According to r²SCAN, α-W<sub>2</sub>C (P-3m1) has a cell volume V (3 atoms) of 37.47 Å³.